[r2SCAN] Ag₂Ga₂TeS₃ (#5): electron Fröhlich parameter αe = 0.350, electron polaron binding energy = 11 meV, conduction-band polaron mass = 0.16 m0, Fröhlich α (holes) = 0.663, polaron binding energy Ep (holes) = 21 meV, average LO phonon energy = 32 meV
[r2SCAN+rVV10 with HSE06 band edges] P-3m1 SrZn2As2(0001) on P2/c InTaO4(010): band offset VBM(film) − VBM(substrate) = 3.56 eV, band offset CBM(film) − CBM(substrate) = -0.715 eV
[r2SCAN+U] LiPbMoF₆ (#163): E_hull = 1 meV atom⁻¹, volumetric mass density = 5.32 g cm⁻³, DFT+SOC formation energy = -2.762 eV atom⁻¹
[r2SCAN] Y₄RuIn (#216): number of electrons outside the atoms per formula unit = 0.07